Computed values

mBEEF predicts that BaSr3Mg2As2P2 (space group Cm) has a cell volume (20 atoms) of 579.4 Å³. PBEsol gives VFe (space group Imma) a cell volume V of 91.49 Å³, a number of atoms in the cell of 8 and a volume per atom of 11.44 Å³. HSE12+SOC gives ZnHgSi2O6 (space group R3) a unit cell volume (hexagonal axes) of 266.5 Å³ and a number of formula units Z of 3. HSEsol+SOC gives Co3GaC (space group Pm-3m) a conventional cell volume of 48.46 Å³ and a number of formula units Z of 1. PBEsol predicts that RbNaPtC2 (space group P3m1) has a unit cell volume of 114.2 Å³ and a number of atoms in the cell of 5. PBE gives PbCaTi2O6 (space group Pmm2) a cell volume V of 135.8 Å³, a number of formula units Z of 1 and a volume per atom of 13.58 Å³. PBEsol gives In3NPAs (space group Cm) a unit-cell volume of 268.4 Å³ and a number of atoms in the cell of 12. r²SCAN predicts that alpha-cristobalite GeO2 (space group P4_12_12) has a unit cell volume of 176.5 Å³ and a number of formula units Z of 4. PBE predicts that ZrHf3O8 (space group C2/m) has a unit cell volume of 306.9 Å³ and a number of formula units Z of 2. MEAM (force field) gives face-centered cubic Li a volume of the unit cell of 85.02 Å³ and a number of atoms in the cell of 4. MACE-MPA-0 (machine-learned potential) predicts that Fe3Pt2Ni5 (space group P2/m) has a cell volume of 123.9 Å³ and a number of formula units Z of 1. HSE06 predicts that BaGeS2O8 (space group R-3m) has a volume of the unit cell (hexagonal axes) of 471.3 Å³ and a number of atoms in the cell of 36. r²SCAN gives Ba(OH)I (space group Pnma) a volume of the conventional unit cell (16 atoms) of 407.4 Å³. rev-vdW-DF2 predicts that WMo3O8 (space group Pmm2) has a volume of the conventional unit cell (12 atoms) of 137.8 Å³. PBE predicts that BaUS3 (space group Pnma) has a conventional cell volume of 563.8 Å³, a number of formula units Z of 4 and a volume per atom of 28.19 Å³. PET-MAD-S 1.6 (machine-learned potential) gives AlBN2 (space group P-4m2) a unit cell volume (4 atoms) of 32.14 Å³. PET-OMAD-S (machine-learned potential) predicts that AlInN2 (space group P-4m2) has a unit cell volume of 51.19 Å³, a number of atoms in the cell of 4 and a volume per atom of 12.80 Å³. PBE predicts that Ca7Ni4Ge13 (space group P4/m) has a unit cell volume (24 atoms) of 468.5 Å³. r²SCAN predicts that Co2Ga2Ge (space group P-3m1) has a volume of the conventional unit cell of 66.38 Å³, a number of atoms in the cell of 5 and a volume per atom of 13.28 Å³. r²SCAN gives HfTaIn4 (space group P4/mmm) a unit-cell volume of 133.8 Å³ and a number of atoms in the cell of 6. r²SCAN predicts that MnNiSi4 (space group P4/mmm) has a unit cell volume (Z = 1) of 80.34 Å³. r²SCAN predicts that Y2Ag3Au2 (space group Cmmm) has a unit cell volume (Z = 2) of 299.2 Å³. PBEsol predicts that LiIrIn2 (space group Fm-3m) has a conventional cell volume (16 atoms) of 267.0 Å³. r²SCAN gives RbTl2NbO4 (space group Imm2) a cell volume V (Z = 2) of 366.1 Å³.